First-principles data

Within HSE06, the (1-10) surface of Tm2(C2O4)3·6H2O (P-1) (ending in 3 H over OH2 (out of O3H2), H, 2 O, 2 O (out of O3H2) and C, from the bulk band edges) (remark: 4f levels left out) is found to have a surface ionization potential of 7.11 eV.

hexagonal AuCaSb(10-10) (No. 186) (film 12.1 angstroms in thickness) was studied in SG4, where its surface ionization potential equals 3.86 eV.

The (100) surface of Ba2TmNbO6 (Fm-3m) (ending in O over 2 Ba, from the bulk band edges) was studied in HSE06 (remark: 4f levels left out), where its surface ionization potential equals 4.87 eV.

The (10-2) surface of Sm2OS2 (P21/c) (ending in S over Sm, from the bulk band edges) was studied in r2SCAN (remark: 4f levels left out), where its surface ionization potential equals 5.69 eV.

Within HSE06, tetragonal Ag2CuTe4V(111) (No. 111) (top layer Ag2Cu, then 3 Te, from the bulk band edges) is found to have a surface ionization potential of 6.03 eV.

Within HSE06, orthorhombic La3O7Sb(110) (No. 63) (top layer half a layer of O, then O, from the bulk band edges) is found to have a surface ionization potential of 6.34 eV.

orthorhombic H2O2Zn2(010) (No. 31) was studied in r2SCAN, where its surface ionization potential equals 5.25 eV.

tetragonal O5Sr3Ti(112) (No. 140) (top layer half a layer of Sr4O2, then 2 O, from the bulk band edges) was studied in HSE06, where its surface ionization potential equals 3.59 eV.

Within HSE06, tetragonal BeCdO2(101) (No. 122) (top layer half a layer of O, then Cd, from the bulk band edges) is found to have a surface ionization potential of 6.19 eV.

The (010) surface of Ag2S3 (Fdd2) was studied in r2SCAN+rVV10, where its surface ionization potential equals 5.29 eV.

A 2D sheet of GaSe (two monolayers in the same orientation, selenium above selenium) was studied in PBEsol+D3(BJ), where its ionization potential equals 5.35 eV.

Within HSE06, the (001) surface of Bi2Si2O7 (C2/m) (ending in half a plane of Bi over 3 O, from the bulk band edges) is found to have a surface ionization potential of 4.44 eV.

Within r2SCAN, orthorhombic CuNa2Sb(100) (No. 63) is found to have a surface ionization potential of 2.54 eV.

Within r2SCAN+rVV10, orthorhombic CdLi2S4Sn(010) (No. 31) is found to have a surface ionization potential of 6.34 eV.

The (311) surface of CaF2 (Fm-3m) (16.3 Å film) was studied in vdW-DF3-opt2, where its surface ionization potential equals 7.60 eV. Experiment gives CaF2 (Fm-3m) a surface ionisation energy of 11.96 eV (printed as work function, Fermi energy plus half the gap).

The (10-1) surface of Bi5Ru2O12 (C2/m) was studied in r2SCAN, where its surface ionization potential equals 4.38 eV.

Within r2SCAN, hexagonal F14Sr4Zn3(10-10) (No. 189) (top layer F, then Sr2ZnF4, from the bulk band edges) is found to have a surface ionization potential of 7.51 eV.

monoclinic Pb3SSe2(010) (No. 15) (film 12.8 angstroms in thickness) was studied in PBEsol, where its surface ionization potential equals 4.61 eV.

The (01-12) surface of rhombohedral FeF3 (R-3c) was studied in r2SCAN+U, where its surface ionization potential equals 9.60 eV.

Within mBEEF, a 2D sheet of monoclinic AsP (No. 12) (number of layers: 2) is found to have a surface ionization potential of 5.67 eV.

The (110) surface of MgCd3Te4 (I-42m) (ending in MgCdTe2 over Cd2Te2, from the bulk band edges) was studied in HSE06, where its surface ionization potential equals 5.89 eV.

Within r2SCAN, cubic CdS4Zn3(210) (No. 215) (top layer Cd (out of CdZn), then S, half a layer of Zn and S, from the bulk band edges) is found to have a surface ionization potential of 5.65 eV.

The (101) surface of HfTiO4 (I-4m2) (ending in O over Hf, from the bulk band edges) was studied in HSE06, where its surface ionization potential equals 7.01 eV.

The (100) surface of Mg3HgSe4 (P-43m) (ending in Hg (out of MgHg) over 2 Se, from the bulk band edges) was studied in r2SCAN+rVV10, where its surface ionization potential equals 6.27 eV.

rhombohedral Cd4HgTe5(11-20) (No. 160) (top layer Cd4HgTe5, then Cd4HgTe5, from the bulk band edges) was studied in HSE06, where its surface ionization potential equals 5.57 eV.

Within r2SCAN+rVV10, the (010) surface of Cs2CdTe2 (Ibam) is found to have a surface ionization potential of 3.76 eV.

cubic GaIn3O6(110) (No. 206) (top layer InO2, then Ga2O2, from the bulk band edges) was studied in r2SCAN, where its surface ionization potential equals 6.72 eV.

Within r2SCAN+rVV10, tetragonal Ba4OP2(112) (No. 139) (top layer half a layer of O, then P, from the bulk band edges) is found to have a surface ionization potential of 3.17 eV.

Within HSE06, hexagonal CuDy3GeS7(10-10) (No. 173) (top layer half a layer of Cu, then 2 S, from the bulk band edges) (remark: 4f levels left out) is found to have a surface ionization potential of 6.12 eV.

orthorhombic O7VY3(110) (No. 20) (top layer O, then 2 O, from the bulk band edges) was studied in r2SCAN, where its surface ionization potential equals 6.61 eV.

Within HSE06, tetragonal Mg4O5V(001) (No. 87) (film 8.5 angstroms in thickness) (remark: not the ground state) is found to have a surface ionization potential of 2.84 eV.

Within HSE06, orthorhombic Cd3S2Te(010) (No. 43) (top layer S, then Cd2Te, from the bulk band edges) is found to have a surface ionization potential of 6.21 eV.